Compound & Symmetry & Method & Result \\
\hline
Cu$_2$MnGaS$_4$ & #121 & r²SCAN with spin–orbit coupling & Cu orbital moment for magnetization along the c axis 0.019 μ_B; S orbital moment for magnetization along the c axis -0.001 μ_B; orbital contribution to the Cu magnetic moment with spins oriented along the a axis 0.027 μ_B; orbital contribution to the S magnetic moment with spins oriented along the a axis -0.002 μ_B \\
CoPd$_3$ & #139 & r²SCAN with spin–orbit coupling & Co orbital moment for magnetization along the c axis 0.125 μ_B; orbital contribution to the Co magnetic moment with spins oriented along the a axis 0.092 μ_B \\
Mn$_2$RuSn & #119 & r²SCAN with spin–orbit coupling & Ru orbital moment for magnetization along the c axis -0.002 μ_B; orbital contribution to the Ru magnetic moment with spins oriented along the a axis 0.010 μ_B; orbital contribution to the Sn magnetic moment with spins oriented along the a axis 0.000 μ_B \\
Fe2Rh5Sn & Pbam & r²SCAN with spin–orbit coupling & Fe orbital moment for magnetization along the c axis 0.060 μ_B \\
potassium lead hexanitrocuprate(II) (K$_2$PbCu(NO$_2$)$_6$) & #69 & r²SCAN with spin–orbit coupling & orbital contribution to the Cu magnetic moment with spins oriented along [1 0.01 0] 0.017 μ_B; orbital contribution to the Cu magnetic moment with spins oriented along [−0.01 1 0] 0.024 μ_B \\
La$_2$CoRu$_2$ & #71 & r²SCAN with spin–orbit coupling & Co orbital moment for magnetization along the c axis 0.082 μ_B; orbital contribution to the Co magnetic moment with spins oriented along the a axis 0.084 μ_B \\
LaCo$_2$Cu & #166 & r²SCAN with spin–orbit coupling & Co orbital moment for magnetization along the c axis 0.069 μ_B; Cu orbital moment for magnetization along the c axis -0.001 μ_B; orbital contribution to the Co magnetic moment with spins oriented along the a axis 0.073 μ_B; orbital contribution to the Cu magnetic moment with spins oriented along the a axis 0.005 μ_B \\
FeNi3Cu & P21/m & r²SCAN with spin–orbit coupling & Cu orbital moment for magnetization along the b axis 0.001 μ_B \\
Y$_6$CoBi$_2$ & #189 & r²SCAN with spin–orbit coupling & Co orbital moment for magnetization along the c axis 0.074 μ_B; Bi orbital moment for magnetization along the c axis 0.002 μ_B; orbital contribution to the Co magnetic moment with spins oriented along the a axis 0.061 μ_B; orbital contribution to the Bi magnetic moment with spins oriented along the a axis 0.002 μ_B \\
FeCu$_2$ & #139 & r²SCAN with spin–orbit coupling & Fe orbital moment for magnetization along the c axis 0.050 μ_B; Cu orbital moment for magnetization along the c axis 0.004 μ_B; orbital contribution to the Cu magnetic moment with spins oriented along the a axis 0.004 μ_B \\
HfNi$_4$Rh & #216 & r²SCAN with spin–orbit coupling & orbital contribution to the Hf magnetic moment with spins oriented along the a axis -0.007 μ_B; orbital contribution to the Ni magnetic moment with spins oriented along the a axis 0.026 μ_B; orbital contribution to the Rh magnetic moment with spins oriented along the a axis 0.042 μ_B \\
NiRh$_4$AuGa$_2$ & #123 & r²SCAN with spin–orbit coupling & Ni orbital moment for magnetization along the c axis 0.088 μ_B; Au orbital moment for magnetization along the c axis 0.031 μ_B; orbital contribution to the Ni magnetic moment with spins oriented along the a axis 0.079 μ_B; orbital contribution to the Au magnetic moment with spins oriented along the a axis 0.026 μ_B \\
Sc2VAl3 & R-3m & r²SCAN with spin–orbit coupling & V orbital moment for magnetization along the c axis -0.023 μ_B; orbital contribution to the V magnetic moment with spins oriented along the a axis -0.019 μ_B \\
L12 Ni$_3$Cu & - & r²SCAN with spin–orbit coupling & orbital contribution to the Ni magnetic moment with spins oriented along the a axis 0.044 μ_B; orbital contribution to the Cu magnetic moment with spins oriented along the a axis 0.002 μ_B \\
Ag2MnF6 & P42/mnm & r²SCAN with spin–orbit coupling & Ag orbital moment for magnetization along the c axis 0.006 μ_B; orbital contribution to the Ag magnetic moment with spins oriented along the a axis 0.008 μ_B; orbital contribution to the Mn magnetic moment with spins oriented along the a axis -0.022 μ_B \\
HfVSn$_4$ & #140 & r²SCAN with spin–orbit coupling & V orbital moment for magnetization along the c axis -0.021 μ_B; orbital contribution to the V magnetic moment with spins oriented along the a axis -0.042 μ_B; orbital contribution to the Sn magnetic moment with spins oriented along the a axis -0.002 μ_B \\
NiAuSe$_2$ & #194 & r²SCAN with spin–orbit coupling & Ni orbital moment for magnetization along the c axis 0.044 μ_B; orbital contribution to the Ni magnetic moment with spins oriented along the a axis 0.045 μ_B \\
Co2NbGa & Fm-3m & r²SCAN with spin–orbit coupling & orbital contribution to the Co magnetic moment with spins oriented along the a axis 0.032 μ_B; orbital contribution to the Nb magnetic moment with spins oriented along the a axis -0.005 μ_B \\
Cs2KCrBr6 & Fm-3m & r²SCAN with spin–orbit coupling & m$_{orb}$(Cr) for M ∥ [1 1 −1] 0.013 μ_B; m$_{orb}$(Cr) for M ∥ [1 −1 0] 0.013 μ_B \\
Hf$_2$CrAl$_3$ & #194 & r²SCAN with spin–orbit coupling & Cr orbital moment for magnetization along the c axis -0.066 μ_B; orbital contribution to the Cr magnetic moment with spins oriented along the a axis -0.031 μ_B \\
VCrP & #189 & r²SCAN with spin–orbit coupling & V orbital moment for magnetization along the c axis -0.007 μ_B; m$_{orb}$(V) for M ∥ [120] -0.003 μ_B \\
Mn$_2$Co$_2$Ni$_2$InAl & #115 & r²SCAN with spin–orbit coupling & Co orbital moment for magnetization along the c axis 0.039 μ_B; Ni orbital moment for magnetization along the c axis 0.024 μ_B; orbital contribution to the Co magnetic moment with spins oriented along the a axis 0.039 μ_B; orbital contribution to the Ni magnetic moment with spins oriented along the a axis 0.024 μ_B \\
MgInVO$_4$ & #12 & r²SCAN with spin–orbit coupling & V orbital moment for magnetization along the b axis -0.040 μ_B \\
CrPd$_4$PtP & #123 & r²SCAN with spin–orbit coupling & Cr orbital moment for magnetization along the c axis 0.056 μ_B; Pt orbital moment for magnetization along the c axis -0.079 μ_B; P orbital moment for magnetization along the c axis 0.000 μ_B; orbital contribution to the Pt magnetic moment with spins oriented along the a axis -0.047 μ_B; orbital contribution to the P magnetic moment with spins oriented along the a axis 0.002 μ_B \\